DFT results

compound, symmetry, functional, result
BaMgPd2Ga2, P-3m1, r²SCAN, lightness in the CIE L*a*b* color space 84; a* (CIELAB colour) -6; CIE b* 16; C* 17
Pd6PtAg, Fm-3m, r²SCAN, lightness in the CIE L*a*b* color space 86; a* (CIELAB colour) 1; C* 3